Simulation summary

* Ca4Ni3CoSi8O24 in P2: hybrid DFT (HSE06) sizes of the largest moments within atomic spheres (Co) 2.64 μB, sizes of the largest moments within atomic spheres (Ni) 1.74 μB
* Rb5CuBiP in R3m: DFT (r2SCAN) hole mass (harmonic mean over directions) 1.262 m_e
* Rb2PbPuSe4 in P2/m: r2SCAN+rVV10 energy above hull 0.0 meV/atom, cohesive energy 3.78 eV/atom, density 6.08 g/cm³, formation energy with spin-orbit coupling -1.348 eV/atom
* Ba2Au4ZnGe3 in P-4m2: DFT (r2SCAN) field gradient Vzz (Ba) -2.11 ×10²¹ V/m², field gradient's asymmetry (Ba) 0.75, quadrupole coupling size (Ba) 12.1 MHz, highest NQR line (Ba) 6.57 MHz, field gradient Vzz (Zn) 4.39 ×10²¹ V/m², field gradient's asymmetry (Zn) 0.00
* clinopyroxene zinc metasilicate, F_O, 8f (0.12, 0.26, 0.13), growth conditions giving the lowest defect formation energy: r2SCAN with HSE06 band edges formation energy with Fermi level in mid gap -0.03 eV
* V2Ni3Rh3 in Pmmm: DFT (r2SCAN) mean Bader charge (V) 1.23 e, mean Bader charge (Ni) -0.19 e, mean Bader charge (Rh) -0.63 e
* PdCr2Te4 in Fd-3m: r2SCAN+rVV10 net moment 0.79 μB/atom
* Sr2Pb2Cu3CmO8 in P2/m: r2SCAN+U largest spin moment within a sphere 6.48 μB
* FePd4In5 in P4/mmm: PBEsol+DMFT largest lasting moment of a d shell in the paramagnet 1.552 μB, largest instantaneous moment of a d shell 2.129 μB, mass enhancement of the quasiparticles 2.379
* NiAs-type MgSe in P63/mmc: PET-OMAD-S+D3(BJ) (machine-learned potential) volume 19.5 Å³/atom
* Ga3BNAs3 in Amm2: DFT (PBEsol) volume 17.2 Å³/atom
* Ca8Cu2Zn in Cm: DFT (r2SCAN) quadrupole coupling size (Zn) 3.50 MHz, highest NQR line (Zn) 1.05 MHz